formula; symmetry; system; method; remark; result; expt.
zircon-type terbium arsenate (110) deposited on hexagonal zinc oxide (10-10); -; -; r2SCAN+rVV10 with HSE06 band edges; 4f levels left out; "valence band offset (film relative to the substrate) -1.49 eV; conduction band offset (film relative to the substrate) 1.99 eV"; -
a-SiN1.174 (2.934 g/cm3); -; -; r2SCAN+rVV10; a learned potential made the glass; "Young's modulus of elasticity 255 GPa; average nearest-neighbor bond length 1.795 Å; ΔE_form -0.973 eV per atom; hydrostatic pressure P -5.9 GPa"; -
ZrMnCoPb; F-43m, No. 216; -; PET-OMat-S (machine-learned potential); not the ground state; atomic volume 16.1 A^3/atom; -
fluorite-type nickel disilicide (110) deposited on tetragonal barium titanate (100); -; -; r2SCAN+rVV10; -; "shortest interatomic distance across the interface 1.68 Å; dipole-induced potential shift at the interface 0.489 eV"; -
Co7Si16As; Fm-3m, No. 225; As as a dilute alloying solute; DFT-r2SCAN; -; "dopant solution energy 0.49 eV; enthalpy of solution of the dopant at saturation 0.63 eV; volume change per dopant atom 2.8 Å^3"; -
Sc2Cr2O7; C2/m, No. 12; -; r2SCAN+U; -; "Vzz(Sc) -2.35 ×10²¹ V/m²; asymmetry parameter of the electric field gradient at Sc 0.77; magnitude of e²qQ/h at the Sc site 12.5 MHz; highest Sc NQR frequency 2.51 MHz; Vzz(Cr) -6.30 ×10²¹ V/m²; asymmetry parameter of the electric field gradient at Cr 0.06"; -
ZrPt7Ge2; I4/mmm, No. 139; -; DFT-r2SCAN; -; "unscreened Drude plasma energy 4.23 eV; lowest bare plasma energy over all polarisations 3.83 eV; lowest plasmon energy ħω_pl 20.94 eV; solar absorptance at zero transmittance 44 %; visible light transmittance of a 10 nm film 13 %; width of the hyperbolic region 0.00 eV"; -
Pt3NiCu4; Amm2, No. 38; neutral vacancy on the copper sublattice (V(Cu)) (next to 7 Cu, 1 Ni and 4 Pt), 32-atom cell, from the pure elements; DFT-r2SCAN; -; formation energy E_f 1.33 eV; -
La4AgIn; P21/m, No. 11; -; DFT-r2SCAN; -; "volume scaling exponent of the magnetic moment 4.42; B 39.7 GPa"; -
interface of In0.25Al0.75N with Al0.375Ga0.625N (substrate: GaN(0001)); -; -; HSE06 + spin-orbit coupling; -; calculated bandgap of the second layer 3.88 eV; -
C6H11O5N; P1, No. 1; -; r2SCAN+rVV10; -; valence-band separation Ev1 − Ev2 0.27 eV; -
Mg2In2Ga15; R-3m, No. 166; -; DFT-r2SCAN; -; "unscreened Drude plasma energy 5.84 eV; lowest bare plasma energy over all polarisations 5.58 eV; lowest plasmon energy ħω_pl 13.04 eV; plasmonic FOM (−Re ε/Im ε) at 633 nm 1.2; solar absorptance at zero transmittance 17 %; visible light transmittance of a 10 nm film 10 %"; -
CaSn2O3; Pnma, No. 62; -; DFT-HSE06; -; "calculated minimum direct band gap 2.18 eV; calculated Eg^SOC 2.10 eV; calculated Eg^dir (with SOC) 2.18 eV"; -
TaCuZn2; P4/mmm, No. 123; -; DFT-r2SCAN; -; atomic volume 14.1 A^3/atom; -
high-pressure UO3; -; -; r2SCAN shifted to the HSE06 gap + spin-orbit coupling; -; "refractive index n along [100] at λ = 589 nm 2.35; real part of the refractive index for E ∥ b at 589 nm 2.43; nc(589 nm) 2.31"; -
PrGeO; R-3m; -; DFT-r2SCAN; -; atomic volume 19.8 A^3/atom; -
BaTe; P63/mmc, No. 194; fluorine at the tellurium position (F(Te)); DFT-HSE06; -; "(+/0) charge transition level above the VBM 1.95 eV; (+/0) charge transition level below the CBM 0.06 eV"; -
AlB2; P6/mmm, No. 191; -; DFT-HSE06; -; E_form -0.05 eV per atom; formation enthalpy -67 kJ/mol (hexagonal)
Ir(SO4)2; C2/m; -; r2SCAN+rVV10; -; energy separation to the next valence band of the same spin 0.61 eV; -
Ti2PdSi2; P4/mbm; -; DFT-r2SCAN; -; "reflectivity (450 nm) 46 %; reflectivity (550 nm) 48 %; reflectivity (633 nm) 52 %; reflectivity (650 nm) 53 %"; -
LaYZn2Ga2; P3m1; -; DFT-r2SCAN; -; "La 5d orbital occupancy per atom 2.4; barycentre of the filled part of the La 5d band referenced to the Fermi energy -2.01 eV; La 4f orbital occupancy per atom 0.1; barycentre of the filled part of the La 4f band referenced to the Fermi energy -1.51 eV; Y 4d orbital occupancy per atom 2.2; barycentre of the filled part of the Y 4d band referenced to the Fermi energy -2.43 eV"; -
MgWO4; P2/c; -; DFT-r2SCAN; -; highest infrared-active longitudinal optical mode frequency 929 1/cm; -
monoclinic double perovskite La2MgHfO6; -; free holes; r2SCAN + spin-orbit coupling; -; "thermoelectric power (TEP) at 600 K with doping of 1e+18 per cubic centimetre 802 uV/K; thermoelectric power (TEP) at 600 K with doping of 1e+19 per cubic centimetre 603 uV/K; thermoelectric power (TEP) at 600 K with doping of 1e+20 per cubic centimetre 406 uV/K; thermoelectric power (TEP) at 600 K with doping of 1e+21 per cubic centimetre 214 uV/K"; -
NaAgSnCl4; Imma; -; r2SCAN+rVV10; -; "average QTAIM atomic volume of Na 8.9 Å^3; average QTAIM atomic volume of Ag 24.5 Å^3; average QTAIM atomic volume of Sn 22.2 Å^3; average QTAIM atomic volume of Cl 32.5 Å^3"; -